Calculated properties

At the r2SCAN meta-GGA level, the strontium palladium silicide Sr2PdSi3 (space group P6/mmm) shows a unit cell volume of 276.6 Å³ and a number of formula units Z of 2.

According to HSE06 hybrid DFT, the rubidium iron oxide Rb3FeO4 (space group I4/mmm) has a unit cell volume of 324.3 Å³ and a number of atoms in the cell of 16.